DFT results

pyrite-type ZnSe2, negative charge carriers (e⁻) by HSE06 + spin-orbit coupling → thermoelectric power at room temperature and a carrier density of 1e+18 cm⁻³ -562 uV/K, thermoelectric power at room temperature and a carrier density of 1e+19 cm⁻³ -365 uV/K, thermoelectric power at room temperature and a carrier density of 1e+20 cm⁻³ -179 uV/K, thermoelectric power at room temperature and a carrier density of 1e+21 cm⁻³ -53 uV/K